When BaLi₂Na₂ in I4/mmm is calculated with PBE, the unit cell volume is 371.2 Å³ and the number of formula units Z is 2.
When Na₅SnTe in P6₃/mmc is calculated with r2SCAN, the unit cell volume (Z = 2) is 446.3 Å³ and the volume per atom is 31.88 Å³.
We ran r2SCAN on K₂SbScTe₄ in P2/m and found that its conventional cell volume is 274.3 Å³ and its number of atoms in the cell is 8.
We ran HSE06 on MgCdZn2Te4 in I-4 and found that its unit-cell volume (16 atoms) is 506.7 Å³ and its volume per atom is 31.67 Å³.
We ran SevenNet-l3i5 (machine-learned potential) on AgCs₃K₂Sb₂ in R-3m and found that its unit-cell volume (hexagonal axes) is 1046 Å³ and its number of formula units Z is 3.
We ran PBEsol on Cl₃Cs₂I₃Si in R3m and found that its unit-cell volume (hexagonal axes) is 991.0 Å³ and its number of formula units Z is 3.
When Ge₅Si in I-4m2 is calculated with GFN1-xTB (tight binding), the unit cell volume (Z = 2) is 287.2 Å³ and the volume per atom is 23.93 Å³.
When Cl₆CsIn₂La in R3 is calculated with AM05, the volume of the conventional unit cell (hexagonal axes) is 1152 Å³ and the number of formula units Z is 3.
We ran PW91 on ordered Si₀.₅Sn₀.₅ in Imm2 and found that its volume of the conventional unit cell is 339.4 Å³ and its number of atoms in the cell is 12.
We ran r2SCAN on MoNbRu in P4/nmm and found that its unit cell volume (Z = 2) is 95.28 Å³.
We ran r2SCAN on Al₅NbRuTi in P4/mmm and found that its volume of the conventional unit cell is 122.4 Å³ and its number of formula units Z is 1.
When MoO₄Y in C2/c is calculated with MACE-MPA-0 (machine-learned potential), the unit cell volume is 305.0 Å³ and the number of atoms in the cell is 24.